When Sc$_{3}$C$_{2}$F in Immm is calculated with r²SCAN, the 11 component of the elastic stiffness tensor in Voigt notation is 296 GPa, the 12 component of the elastic stiffness tensor in Voigt notation is 66.0 GPa, the 13 component of the elastic stiffness tensor in Voigt notation is 49.0 GPa, the 22 component of the elastic stiffness tensor in Voigt notation is 313 GPa, the 23 component of the elastic stiffness tensor in Voigt notation is 59.2 GPa and the 33 component of the elastic stiffness tensor in Voigt notation is 259 GPa.
When a Si substitutional on N in C$_{6}$H$_{4}$Ag$_{2}$N$_{8}$ in Pna2$_{1}$ (site 4a: 0.15 0.28 0.47) is calculated with r²SCAN+rVV10 with HSE06 band edges, the charge-state transition level (+1/0) referenced to the VBM is 0.94 eV, the charge-state transition level (+1/0) under the CBM is 1.90 eV, the charge-state transition level (0/-1) referenced to the VBM is 2.11 eV and the charge-state transition level (0/-1) under the CBM is 0.73 eV.
When B2 IrAl (uniaxial strain ∥ [001]: -0.75%) is calculated with HSE06 (remark: doubtful: the average over energy may be far from the value at the Fermi level itself, and can even change the other way), the near-Fermi-level density of states (DOS, window half-width ≈ 0.2 eV) is 0.152 states/eV per atom.
When Ba$_{2}$PtGe in P2$_{1}$/m is calculated with HSE06, the theoretical VBM–CBM gap is 0.00 eV.
When ordered Sn$_{2.5}$Si$_{0.5}$C$_{2}$ in Cm is calculated with PBEsol, the enthalpy of formation is 0.64 eV atom⁻¹.
When BaSn$_{5}$Te$_{7}$ in Cmcm is calculated with r²SCAN+rVV10, the density of states at the Fermi energy including spin-orbit interaction is 0.46 per eV per atom.
When InVTe$_{3}$ in P2$_{1}$/m is calculated with r²SCAN+rVV10, the mean-field transition temperature T$_{MF}$ is 1320 K, the Θ$_{CW}$ is 1300 K, the magnon bandwidth is 545 meV and the spin-wave velocity v$_{sw}$ (maximum) is 13 km s⁻¹.
When rhombohedral perovskite PrAlO$_{3}$ is calculated with r²SCAN, the electron effective mass in the ab plane is 0.70 m_e and the electron mass parallel to the c-axis is 0.73 m_e.